## FeNi2 [I4/mmm], (110) slab, 3.5 Å film
r2SCAN+rVV10 results
density of electronic states g(E) within roughly 0.2 eV on either side of the Fermi level: 0.898 states/eV per atom
spin polarization near the Fermi level: -64.38 %
largest local magnetic moment (spin contribution): 3.187 μB